crystal & symmetry & functional & result \\
\hline
ZrRhPdSn & F-43m & r²SCAN & energy above hull 68 meV/atom; cohesive energy 5.38 eV/atom; states at Fermi level 0.63 per eV per atom; unenhanced Sommerfeld coefficient 5.96 mJ/(mol K²); density 9.95 g/cm³; formation energy with spin-orbit coupling -0.751 eV/atom \\
CoCu$_{2}$Se$_{3}$ & P6$_{3}$/mmc & PET-MAD, harmonic, on a structure that the potential relaxed and DFT didn't & ratio of the lowest phonon gap's upper edge to its lower (1 if there is no gap) by a learned potential 1; zero-point energy by a learned potential 31.6 meV per atom; vibrational entropy at 298 K by a learned potential 202.8 J/(mol K) \\
HfO$_{8}$Ti$_{3}$ & P$\bar{1}$ & r²SCAN & vibrational entropy (50 K) 8 J/(mol K); vibrational entropy (100 K) 37 J/(mol K); vibrational entropy (200 K) 118 J/(mol K); vibrational entropy (298 K) 194 J/(mol K); vibrational entropy (600 K) 370 J/(mol K); vibrational entropy (1000 K) 514 J/(mol K) \\
Ba$_{2}$Ca$_{3}$Sn$_{4}$ & P2$_{1}$/c & r²SCAN & energy above hull 16 meV/atom; cohesive energy 3.38 eV/atom; states at Fermi level 0.89 per eV per atom; unenhanced Sommerfeld coefficient 18.99 mJ/(mol K²); density 4.60 g/cm³; formation energy with spin-orbit coupling -0.787 eV/atom \\